cubic HfFeIrAl (F-43m) by r2SCAN meta-GGA => bulk-to-shear modulus ratio 1.69, longitudinal wave speed cL 5.46 km s⁻¹, transverse acoustic velocity 3.14 km s⁻¹, average speed of sound 3.49 km s⁻¹, characteristic Debye temperature Θ 426 K, minimum lattice contribution to the thermal conductivity 1.1 W m⁻¹ K⁻¹